## Pt4Bi3SbSe4 (Cm)
PET-MAD-S 1.6 (machine-learned potential) results
unit cell volume (24 atoms): 569.0 Å³